Computed values

Crystal & Space group & Functional & Constant-volume heat capacity at 50 K [J/(mol K)] & Constant-volume heat capacity at 100 K [J/(mol K)] & Constant-volume heat capacity at 200 K [J/(mol K)] & Constant-volume heat capacity at 298 K [J/(mol K)] & Constant-volume heat capacity at 600 K [J/(mol K)] & Constant-volume heat capacity at 1000 K [J/(mol K)] & experimental value \\
\hline
La$_2$ZnS$_4$ & Pnma & r2SCAN+rVV10 & 51.8 & 105.7 & 149.8 & 162.4 & 171.5 & 173.6 & - \\
SmIr2Si2 & I4/mmm & DFT-r2SCAN & 30.5 & 65.5 & 99.0 & 111.5 & 121.0 & 123.5 & - \\
Ca$_2$HfS$_4$ & Cmmm & DFT-r2SCAN & 34.3 & 90.3 & 143.5 & 159.6 & 170.8 & 172.9 & - \\
Ba$_3$Fe$_2$O$_6$ & I4/mmm & r2SCAN+U & 48 & 120 & 201 & 234 & 263 & 271 & - \\
Nd3UO6Cl3 & P63/m & DFT-r2SCAN & 69 & 151 & 238 & 276 & 311 & 318 & - \\
ZrSi$_2$ & Pnma & DFT-r2SCAN & 7.8 & 30.3 & 56.4 & 65.4 & 72.3 & 73.8 & ZrSi2 (Cmcm): heat capacity 67.8 J/(mol K) (298 K) \\
hexagonal ZrO & - & DFT-r2SCAN & 3.4 & 14.4 & 31.6 & 39.8 & 47.0 & 48.8 & - \\
GaTiF$_6$ & P$\bar{1}$ & r2SCAN+U & 25.6 & 74.4 & 136.0 & 164.0 & 188.8 & 196.0 & - \\